First-principles data

Compound; Symmetry; System; Method; HSE06-BTE average phonon linewidth normalized by frequency at 300 K with mass substitution on one element [%]; Relative coherence contribution to the lattice thermal conductivity at 300 K (BTE, HSE06, mass of one element modified) [%]; Four-phonon scattering fraction for heat-carrying phonons at 300 K (BTE, HSE06, one element's mass changed) [%]; MFP above which phonons carry half of the heat at 300 K (HSE06 Boltzmann transport, mass of one element altered) [nm]
monoclinic HgCu₂GeTe₂Se₂; #5; temperature: 300, mass of: Hg, mass: 112.4; Boltzmann equation in the hybrid HSE06, with Hg's mass set to 112.4; 3.45; 3.94; 19.4; 93.8